Calculated properties

crystal & symmetry & measured & functional & formation energy [eV/atom] \\
\hline
HfLaSbO₆ & P312, trigonal & - & GGA-PBEsol & -2.84 \\
cubic InP & F4̄3m, cubic & formation enthalpy = -88.7 kJ/mol (298 K) & revTPSS & -0.17 \\
TiAuZn2 & P4/mmm & - & MACE-MPA-0 (machine-learned potential) & -0.23 \\
Ba3As4P & Pnma & - & r2SCAN+rVV10 & -1.00 \\
Mg3Zn3S5Se & P1 & - & SevenNet-l3i5 (machine-learned potential) & -1.09 \\
ZrTi3S8 & P1 & - & PET-OMAD-S (machine-learned potential) & -1.33 \\
Ga₃Co₂Ta₃ & P6̄2m, hexagonal & - & PET-OMat-S (machine-learned potential) & -0.22 \\
Au₃La & Pmmn, orthorhombic & - & r²SCAN & -0.74 \\
Mn3Pt4Ga & I4/mmm & - & r²SCAN & -0.72 \\
V3W2 & R-3m & - & HSE & -0.08 \\
Ta₂ZnO₆ & P4₂/mnm, tetragonal & - & r2SCAN0 & -2.84 \\
ScZrSi2P2 & P4mm & - & HSE & -0.74 \\